Na8HgTe4 in P4/mmm / r²SCAN+rVV10 / volume: 30 Å³/atom
ordered BeSiAs1.5P0.5 in C2 / r2SCAN / static dielectric constant: 10
CsCrC2O6 in R-3 / r²SCAN+U / energy above hull: 0.0 meV/atom / density: 3.68 g/cm³
MoTe2 in P-6m2 / HSE06 + SOC / undoped conductivity over relaxation time (600 K): 0.00014 ×10¹⁸ per Ω m s / undoped conductivity over relaxation time (900 K): 0.011 ×10¹⁸ per Ω m s
CaSb10O10S6 in C2/c / r²SCAN with HSE06 band edges (remark: The perfect crystal gains by a distortion that a defect or a carrier set off in another calculation, so it is probably unstable at 0 K, and these numbers are for the undistorted form) / n type limit below conduction band: 0.76 eV
C16H11Cl2CuN3O2 in P-1 / HSE06 / sizes of the largest moments within atomic spheres (Cu): 0.69 μB
Mn2MgB6 in Immm / r2SCAN / field gradient Vzz (Mg): 0.66 ×10²¹ V/m² / field gradient's asymmetry (Mg): 0.38 / quadrupole coupling size (Mg): 3.19 MHz / highest NQR line (Mg): 0.932 MHz / field gradient Vzz (Mn): 2.30 ×10²¹ V/m² / field gradient's asymmetry (Mn): 0.59
SrZnInAl2 in Imm2 / optB86b-vdW / theoretical band gap: 0.0 eV
MgCo2(PO4)2 in P21/c / r²SCAN+U / mean phonon frequency (Mg): 297 cm-1 / mean phonon frequency (Co): 215 cm-1 / mean phonon frequency (P): 646 cm-1 / mean phonon frequency (O): 519 cm-1
RhCo2CaSi2 in Imma / r2SCAN / formation energy: -0.6 eV/atom
CdZn4S2Se3 in R3m, (11-20) surface, 7.9 Å film / Stillinger-Weber (force field) / surface energy: 1.0 J/m2
GaRh2La2 in C2/c / r2SCAN / elastic constant (C44): 21.2 GPa / elastic constant (C55): 14.6 GPa / elastic constant (C66): 32.2 GPa / elastic constant (C15): -7.0 GPa / elastic constant (C25): 11.2 GPa / elastic constant (C35): 2.8 GPa
CuxPd1−xRhO2 (x = 0.267) in R-3m, disordered solid solution / r2SCAN / volume: 12 Å³/atom
Rb3NdV2O8 in P-3m1 / r2SCAN / formation energy: -2.8 eV/atom
ZrNF in P21/c / Boltzmann equation in r²SCAN / share of the lattice thermal conductivity that is tunnelling between modes at 300 K by the Boltzmann equation in r2SCAN: 6.90 % / ratio of the best direction's lattice thermal conductivity to the worst's at 300 K by the Boltzmann equation in r2SCAN: 2.01 / lattice thermal conductivity in its worst direction at 300 K by the Boltzmann equation in r2SCAN: 4.59 W/(m K) / mean width of the phonons, as a share of their frequency, at 300 K by the Boltzmann equation in r2SCAN: 2.22 % / mean lattice thermal conductivity at 300 K by the Boltzmann equation in r2SCAN: 7.09 W/(m K)
orthorhombic PtSi in Pnma, -1.5% biaxial strain in the (100) plane / r2SCAN (remark: without LO-TO splitting) / highest zone-center phonon frequency: 419 cm-1
MnLaBaO4 in I4mm / r²SCAN+U / formation energy: -3.0 eV/atom
MnRh2Ga in Fm-3m / PBEsol / volume: 13 Å³/atom
Ir2ZrMg in Fm-3m / r2SCAN / unscreened plasma energy of free electrons: 2.12 eV / lowest plasmon: 12.95 eV / plasmonic quality −ε1/ε2 at 633 nm: 0.65 / sunlight absorbed by an opaque piece: 40 % / daylight through a 10 nm film: 37 % / mean interband ε2 from 800 to 2500 nm: 63
Ca3Au4Ga4 in Immm / r2SCAN / colour CIELAB (L*): 80 / colour CIELAB (a*): 1 / colour CIELAB (b*): 5 / colour CIELAB (C*): 5
Mn3Ag4O8 in R32 / HSE06 / theoretical band gap: 2.0 eV
ordered CuGaS0.5Te1.5 in C2, [100]–[010] shear strain: +3.6% / r²SCANh / theoretical band gap: 1.4 eV
IrSrGe in P63/mmc / r2SCAN / nearest neighbours (Ir–Ge): 2.41 Å / nearest neighbours (Sr–Ir): 3.37 Å
Rb2NpBr2Cl4 in I4/mmm / r²SCAN+rVV10 / volume: 32 Å³/atom